DFT results

## Y3Sc2Al3O12 garnet
r²SCAN+rVV10 results
conventional cell volume (160 atoms): 1862 Å³

## Sr2Pt4AgSb3 (P-4m2)
N12 results
unit cell volume: 221.8 Å³
number of formula units Z: 1

## HfS4Si4Zr3 (I4mm, No. 107)
GGA-PBEsol results
unit cell volume: 395.8 Å³
number of formula units Z: 2

## SbCl3F2 (antimony trichloride difluoride) (I4, No. 79)
r²SCAN+D4 results
conventional cell volume (48 atoms): 1187 Å³